Calculated properties

Ba2AgGa2 in C2/m by DFT-r2SCAN → unscreened free-carrier plasma energy ħω_p 1.85 eV, lowest unscreened intraband plasma energy over electric-field directions 1.34 eV, lowest bulk plasmon energy 9.49 eV, localized surface plasmon resonance quality factor −ε1/ε2 at 633 nm 0.35, solar absorptivity of the opaque material 47 %, VLT (10 nm film) 41 %
Ge1 S2 in P4₂/nmc, substitutional chlorine impurity at the sulfur site (Cl_S), in the growth regime where the defect forms most readily by r2SCAN+rVV10 with HSE06 band edges → formation energy with the Fermi level at midgap 1.10 eV
F6 Ni2 Pd1 in P3̄1m by r2SCAN+U → rms vibrational amplitude of nickel along a single axis at T = 0 K 0.041 Å, rms vibrational amplitude of palladium along a single axis at T = 0 K 0.035 Å, rms vibrational amplitude of fluorine along a single axis at T = 0 K 0.060 Å
Au2 Ga4 Mg3 in C2/m by DFT-r2SCAN → average volume per atom 18.4 Å3/atom
As3 Ca2 In1 Rh4 in P4̄m2 by DFT-r2SCAN → average volume per atom 18.4 Å3/atom
Fe5Pt6Al in Cmmm by DFT-r2SCAN → density of states at the Fermi level 0.53 per eV per atom
In1 N1 Zr2 in R3̄m by DFT-HSE06 → density of electronic states g(E) within roughly 0.2 eV on either side of the Fermi level 0.347 states/eV per atom, average band velocity magnitude at EF 4.646 10⁵ m/s
Se1 Zr3 in P4₂/n by DFT-r2SCAN → zz component of the Se electric-field-gradient tensor in its principal axis system -1.95 ×10²¹ V/m², asymmetry parameter of the electric field gradient at Se 0.63
Bi1 In2 Pd1 Sn1 in P3m1, at the lattice parameters of CuIn₂SnBi by DFT-r2SCAN → lowest zone-center optical phonon frequency (negative if imaginary) 55.76 cm^-1
Ca2 O1 P2 Sr2 in I4/mmm by DFT-r2SCAN → conduction-band Fröhlich electron–phonon coupling constant 1.16, polaronic binding energy of a conduction electron 45 meV, electron effective mass including polaronic renormalisation 0.37 m₀
Se6 U1 Zr2 in P3̄1m by r2SCAN+rVV10 → average Bader volume of U 20.3 Å³, average Bader volume of Zr 13.5 Å³, average Bader volume of Se 33.1 Å³
Zn2TeSe in R3m, Se vacancy by r2SCAN+rVV10 with HSE06 band edges → zero-phonon energy for hole capture at a centre of charge +1 1.04 eV, mean phonon energy ħω for hole capture at q = +1 12 meV, crossing-point barrier for nonradiative multiphonon hole capture by the center in charge state +1 0.00 eV
CuAl (001) (C2/m) on top of KNbO₃ (010) (Amm2) by r2SCAN+rVV10 (remark: this method failed a lab check: work of separation) → interfacial work of separation 1.54 J/m2
Ir2InB2 in I4/mmm, (105) surface by DFT-r2SCAN → surface energy 1.38 J/m2
Ag3 Cd2 Cu1 Ge2 Se4 Te4 in P1 by DFT-PBEsol → E_mix (ref. Ag₂CdGeSe₂Te₂ and Cu₂CdGeSe₂Te₂, both C2) 2.263 meV atom⁻¹
S1 Sc2 Si1 in R3̄m, evaluated at temperature T = 600 K by DFT-r2SCAN (remark: metallic, and in good metals electrons carry most of the heat; the lattice part leaves out scattering by electrons, so may be too high) → lattice thermal conductivity along the a axis 7.0 W/(m·K), lattice thermal conductivity κl in the b direction 7.0 W/(m·K), κph ∥ c 7.2 W/(m·K)
Al3 Ru1 Sc6 in P2₁/m by DFT-r2SCAN → ΔEf -0.44 eV/atom
amorphous La0.7Ta0.3O1.8 on 4H-SiC by r2SCAN with hybrid band edges (remark: a learned potential made the glass; this method failed a lab check: barrier for electrons) → electron barrier from the semiconductor into the insulator 0.429 eV
Br6 Cs1 Ge2 Na1 in C2/c by r2SCAN+rVV10 → dNN(Ge–Br) 2.45 Å, dNN(Na–Br) 2.86 Å, dNN(Cs–Br) 3.57 Å
Co1 O11 P4 in P2₁/c by r2SCAN+U → calculated bandgap 3.82 eV
largely disordered BeNb in contact with a-HfSiO₄, with 2 O/nm² at the interface by r2SCAN with HSE06 band edges (remark: a learned potential made the glass; doubtful) → hole injection barrier 4.813 eV
As1 B1 Ca1 F10 in Pnma by DFT-r2SCAN → dNN(B–F) 1.39 Å, dNN(As–F) 1.71 Å, dNN(Ca–F) 2.31 Å
Ag2 Cd1 Se4 Sn1 in Pm, substitutional chlorine impurity at the selenium site (Cl_Se) (site 1 of 4), 6.25% Cl doping by DFT-HSE06 → calculated electronic gap between occupied and empty levels 0.000 eV
hafnon (HfSiO₄), aluminum–nitrogen defect pair (Al_Si–N_O) by DFT-HSE06 (remark: Al_Si–N_O(+6) has rearranged away from the named sites; Al_Si–N_O(+6) may not be converged; N_O(+5) may not be converged; the host may rearrange around N_O(+5)) → binding energy (isolated defects minus complex) for Fermi energy at the valence band edge 4.51 eV
Ag2 F8 Pb1 Si1 in P2/m by DFT-HSE06 → calculated bandgap 3.79 eV
RbBiF6 in R-3, (11-20) surface, 7.8 Å film by DFT-r2SCAN → surface energy 0.12 J/m2
Ag2 Rb2 Se4 Zr1 in C222 by DFT-HSE06 → average volume per atom 31.1 Å3/atom
H2 Lu1 O2 S2 Y1 in Pm, (001) plane strained biaxially by +2.4% by PET-OMAD-S (machine-learned potential) → average volume per atom 15.1 Å3/atom
Ga7 Ta3 in C2/m by DFT-r2SCAN → Ta 5d projected DOS at the Fermi level (states/eV per Ta atom) 0.67, Ga 4s projected DOS at the Fermi level (states/eV per Ga atom) 0.037, Ga 4p projected DOS at the Fermi level (states/eV per Ga atom) 0.097
TaNiSi in Pnma by DFT-r2SCAN → stiffness matrix element C11 391 GPa, stiffness matrix element C12 183 GPa, stiffness matrix element C13 132 GPa, stiffness matrix element C22 350 GPa, stiffness matrix element C23 194 GPa, stiffness matrix element C33 383 GPa
Mg4 Pd2 Sr1 in P4₂/mnm by DFT-r2SCAN → Sr 4d projected DOS at the Fermi level (states/eV per Sr atom) 0.66, Pd 4d projected DOS at the Fermi level (states/eV per Pd atom) 0.12
F8 K2 Mn3 in C2/m by r2SCAN+U → E_VBM − E_VBM(opposite spin) 3.31 eV, opposite-spin conduction band edge above the CBM 0.59 eV